Pt3AgZn4 (#47) by r2SCAN meta-GGA → electronic density of states at the Fermi level N(E_F) 0.25 per eV per atom
YZr2Cu6 (#191) by r2SCAN meta-GGA → volume per atom 16.0 Å³/atom
Ti3Te4 (#166) by optB86b-vdW (remark: doubtful: it includes the strain energy of another functional's geometry) → E_form -0.52 eV per atom
Na4TlIn3O8 (#166) by r2SCAN meta-GGA → volume per atom 12.6 Å³/atom